First-principles data

We ran the learned potential PET-MAD, at its own relaxed structure and not DFT's on PdCuAuCd [#129] and found that its volume in a learned potential, at its own relaxed structure is 15.99 Å³ per atom, its formation energy in a learned potential, at its own relaxed structures is -0.196 eV per atom and its energy above rivals in a learned potential, at its own relaxed structures is 64 meV per atom. We ran the learned potential PET-OMATPES, at its own relaxed structure and not DFT's on CsNi3PbS2 [#166] and found that its volume in a learned potential, at its own relaxed structure is 24.58 Å³ per atom, its formation energy in a learned potential, at its own relaxed structures is -0.498 eV per atom and its energy above rivals in a learned potential, at its own relaxed structures is 82 meV per atom.